## Cs$_{2}$K$_{2}$OAt$_{2}$ (I4/mmm, tetragonal)
DFT (PBEsol) results
unit cell volume (14 atoms): 570.2 Å³

## bcc Ta
TPSS results
volume of the conventional unit cell: 35.95 Å³
number of atoms in the cell: 2

## MoSi$_{2}$ (Fddd, orthorhombic)
DFT (r2SCAN) results
unit cell volume (Z = 8): 319.2 Å³
volume per atom: 13.30 Å³

## Ba$_{3}$SSe$_{2}$ (P-6m2, hexagonal)
PBE+D3 results
unit cell volume: 416.4 Å³
number of formula units Z: 2

## high quartz (SiO$_{2}$)
vdW-DF-cx results
unit-cell volume (9 atoms): 125.0 Å³

## H2SiO2 (P41212)
DFT (r2SCAN) results
unit cell volume (Z = 4): 204.0 Å³
volume per atom: 10.20 Å³

## NiZnAl$_{4}$ (P4/mmm, tetragonal)
DFT (r2SCAN) results
cell volume (Z = 1): 96.18 Å³

## K2NiNp3O12 (P-1)
r2SCAN+U results
unit cell volume: 313.2 Å³
number of atoms in the cell: 18

## PbZnSe$_{2}$ (P3m1, trigonal)
DFT (PBEsol) results
unit cell volume: 275.8 Å³
number of atoms in the cell: 12

## Y$_{3}$Be$_{3}$Al$_{2}$Si (P-62m, hexagonal)
DFT (r2SCAN) results
unit cell volume: 168.8 Å³
number of atoms in the cell: 9

## SnSi2O6 (C2)
DFT (PBEsol) results
volume of the unit cell (18 atoms): 254.2 Å³

## HfTiS$_{4}$ (Pc, monoclinic)
DFT (PBE) results
unit cell volume: 232.4 Å³
number of formula units Z: 2